CeCr(AsO4)2 in P-3
functional: r²SCAN+U shifted to the HSE06 gap
optical absorption edge at 1 μm⁻¹ (direct transitions only): 5.66 eV
calculated excess of the optical onset over the energy gap: 0.87 eV
optical absorption edge at 10 μm⁻¹ (direct transitions only): 7.30 eV
direct-transition absorption coefficient α(589 nm): 0.00 per μm
ideal solar cell efficiency for a 0.5 μm thick absorber with direct absorption only: 0.0 %